Within r²SCAN+U+rVV10, Mn2O3 in R-3 is found to have a unit cell volume (hexagonal axes, 30 atoms) of 305.1 Å³. La2CdS4 in Fd-3m was studied in optB88-vdW, where its unit cell volume (56 atoms) equals 1644 Å³. Within HSE12s, ZnHg3Te4 in Amm2 is found to have a unit cell volume of 536.5 Å³ and a number of atoms in the cell of 16. Within r2SCAN, Sc₂SiS in R3̄m, no. 166 is found to have a unit cell volume (hexagonal axes, 12 atoms) of 230.4 Å³. Ge₃SnS₂Se₂ in Cmmm, no. 65 was studied in r2SCAN, where its unit cell volume equals 355.9 Å³, its number of atoms in the cell equals 16 and its volume per atom equals 22.24 Å³. Within PBEsol, NaLi2Rh3O6 in R-3 is found to have a unit cell volume (hexagonal axes) of 367.0 Å³, a number of formula units Z of 3 and a volume per atom of 10.20 Å³. Within PBEsol, CsLaRu₂O₇ in P4/mmm, no. 123 is found to have a unit cell volume (11 atoms) of 159.1 Å³ and a volume per atom of 14.46 Å³. Within rVV10, ZnPSeS₂ in C2/m, no. 12 is found to have a unit cell volume (Z = 4) of 435.7 Å³. Y₂SnSe in R3̄m, no. 166 was studied in PBEsol, where its unit cell volume (hexagonal axes, Z = 3) equals 312.1 Å³. RbCu4Cl7 in Pmn21 was studied in r²SCAN+U+rVV10, where its unit cell volume (24 atoms) equals 549.6 Å³. Eu₃Ge₂ in P4/mbm, no. 127 was studied in PBE, where its unit cell volume equals 284.5 Å³, its number of atoms in the cell equals 10 and its volume per atom equals 28.45 Å³. LaAuO in P2₁3, no. 198 was studied in r²SCAN+rVV10, where its unit cell volume equals 261.8 Å³ and its number of formula units Z equals 4. KCs₃BrICl₂ in P4/mmm, no. 123 was studied in PET-OMat-S (machine-learned potential), where its unit cell volume (8 atoms) equals 384.7 Å³. Within HSE06, TaMoRh₈ in Cmmm, no. 65 is found to have a unit cell volume (20 atoms) of 281.8 Å³. Within r²SCAN+rVV10, CdIn4I2Br4 in P4/mnc is found to have a unit cell volume of 710.6 Å³ and a number of atoms in the cell of 22. Within r²SCAN+rVV10, Pb5SeS4 in C2/m is found to have a unit cell volume of 535.0 Å³, a number of atoms in the cell of 20 and a volume per atom of 26.75 Å³. Within HSE06+D3, BaGeOTeSe in P2₁2₁2₁, no. 19 is found to have a unit cell volume of 539.0 Å³, a number of formula units Z of 4 and a volume per atom of 26.95 Å³. Within PBEsol+D3(BJ), GaAlAsSb in P3m1 is found to have a unit cell volume (4 atoms) of 99.89 Å³. Within r2SCAN, Li₂SiN₂ in I4̄2d, no. 122 is found to have a unit cell volume of 180.6 Å³ and a number of formula units Z of 4. Within PET-MAD-S 1.6+D3(BJ) (machine-learned potential), NiAs-type MgTe in P63/mmc is found to have a unit cell volume (Z = 2) of 102.8 Å³. Within CHGNet 0.3.0 (machine-learned potential), Al₂ScN₃ in P3m1, no. 156 is found to have a unit cell volume (12 atoms) of 142.7 Å³. Within r2SCAN, Sr₂NbWO₆ in P4/m, no. 83 is found to have a unit cell volume (10 atoms) of 129.1 Å³. Ba₂Cu₃O₅ in Cmmm, no. 65 was studied in HSE06, where its unit cell volume equals 299.1 Å³, its number of atoms in the cell equals 20 and its volume per atom equals 14.96 Å³. Within MACE-MPA-0+D3(BJ) (machine-learned potential), Sr₂ZnO₃ in Pnma, no. 62 is found to have a unit cell volume (Z = 4) of 352.8 Å³. MgNi₂O₃ in C2/m, no. 12 was studied in rigid-ion Morse (force field), where its unit cell volume equals 223.2 Å³ and its number of formula units Z equals 4. Within HSE06, TiCuAl₅ in P4/mmm, no. 123 is found to have a unit cell volume (Z = 1) of 110.6 Å³ and a volume per atom of 15.80 Å³. GeS2 in I212121 was studied in r²SCAN+rVV10, where its unit cell volume (72 atoms) equals 1617 Å³ and its volume per atom equals 22.46 Å³. post-perovskite CaPtO₃ was studied in SCAN, where its unit cell volume equals 226.6 Å³ and its number of atoms in the cell equals 20. VSnO4 in Pnc2 was studied in PBE, where its unit cell volume (12 atoms) equals 134.8 Å³. Y₃Sb in Pm3̄m, no. 221 was studied in PBE, where its unit cell volume (4 atoms) equals 111.0 Å³. Pd₂Se₃ in Pmmn, no. 59 was studied in r2SCAN, where its unit cell volume equals 249.1 Å³ and its number of formula units Z equals 2. La₅Mg₂Sn in I4/mmm, no. 139 was studied in r2SCAN, where its unit cell volume equals 517.9 Å³ and its number of formula units Z equals 2.